formula; symmetry; method; remark; magnetic moment [μB/formula unit]
Mn5Rh4Au4Sn; Pmmn; r2SCAN meta-GGA; the magnetic order is undecided; 22.78
L12 PtNi3; Pm-3m; DFT (PBEsol); -; 2.43
Cr2Fe; Fmmm; DFT (PBEsol); other calculations of this phase find no net moment; 1.87
TiNiRhPt; Pmmm; r2SCAN meta-GGA; -; 0.70
Lu2CoC4; Ibam; DFT (PBE); -; 0.47
TiTaMo3S10; Cm; r2SCAN meta-GGA; -; 0.23
Ba3MgSi2O8; P-3m1; HSE06 hybrid DFT; -; 0.00
D019 Fe3Ga; P63/mmc; r2SCAN meta-GGA; -; 7.38
MgCuGe; P4/nmm; r2SCAN meta-GGA; -; 0.00
KMn3F7; Imma; PBE+U; -; 0.00
Mn2Ru3Pt2Ni3; P4/mmm; AM05; another spin order may be lower; 6.18
Zr2O3(TeO3); P21; r2SCAN meta-GGA; -; 0.00
HgZnO2; R-3m; r2SCAN+rVV10; -; 0.00
La2TbTiO6; Pmn21; r2SCAN+U; 4f moments left out; 0.00
A15 V3Ga; -; AM05; other calculations of this phase find no net moment; 0.6
quaternary Heusler MnCoNiSn; F-43m; MS-PBEl; -; 5.93
TiPt8; I4/mmm; r2SCAN meta-GGA; -; 0.00
La3InSb; Fmmm; r2SCAN+rVV10; -; 1.09
Sc7Ta2N7; R3m; r2SCAN meta-GGA; the magnetic order is undecided; 0.47
LaCo2As2; I4/mmm; r2SCAN meta-GGA; -; 2.03
Ruddlesden-Popper Sr2CoO4; -; r2SCAN meta-GGA; the magnetic order is undecided; 2.02
CrCo8; I4/mmm; DFT (PBEsol); "doubtful; another spin order may be lower"; 8.49
Ti4FeCo; P4/mmm; r2SCAN meta-GGA; -; 1.14
MoO(SO4); P4/n; r2SCAN+D4; -; 0.00